Calculations on orthorhombic TaSc₂BiO₈ (No. 65) with DFT-r2SCAN yield a Ta–O nearest-neighbor distance of 1.97 angstrom, a Bi–O nearest-neighbor distance of 2.03 angstrom and a Sc–O nearest-neighbor distance of 2.07 angstrom.
Calculations on orthorhombic Ru₄CaSi₂ (No. 65) with DFT-r2SCAN yield a Ru–Si nearest-neighbor distance of 2.43 angstrom and a Ca–Si nearest-neighbor distance of 3.06 angstrom.
With r2SCAN+U, we obtain for triclinic MnLi₃Sb₄O₁₂ (No. 1) a Sb–O nearest-neighbor distance of 1.97 angstrom, a Li–O nearest-neighbor distance of 1.99 angstrom and a Mn–O nearest-neighbor distance of 2.06 angstrom.
Calculations on rhombohedral Pt₄Co (No. 166) with DFT-r2SCAN yield a Co–Pt nearest-neighbor distance of 2.60 angstrom and a minimum Pt–Pt interatomic distance of 2.73 angstrom.
With r2SCAN+rVV10, we obtain for monoclinic C₈H₇N₃OS (No. 14) a C–H nearest-neighbor distance of 1.08 angstrom, a C–O nearest-neighbor distance of 1.23 angstrom, a C–N nearest-neighbor distance of 1.31 angstrom and a C–S nearest-neighbor distance of 1.75 angstrom.
With r2SCAN+rVV10, we obtain for monoclinic KRbSiSe₂S (No. 12) a Si–S nearest-neighbor distance of 2.20 angstrom, a Si–Se nearest-neighbor distance of 2.22 angstrom, a K–Se nearest-neighbor distance of 3.29 angstrom and a Rb–Se nearest-neighbor distance of 3.35 angstrom.
With r2SCAN+rVV10, we obtain for monoclinic CeK₂Br₂Cl₄ (No. 12) a Ce–Cl nearest-neighbor distance of 2.62 angstrom, a Ce–Br nearest-neighbor distance of 2.77 angstrom and a K–Cl nearest-neighbor distance of 3.21 angstrom.
With r2SCAN+rVV10, we obtain for tetragonal Ga₂AuCuTe₄ (No. 82) a Cu–Te nearest-neighbor distance of 2.56 angstrom, a Ga–Te nearest-neighbor distance of 2.63 angstrom and an Au–Te nearest-neighbor distance of 2.71 angstrom.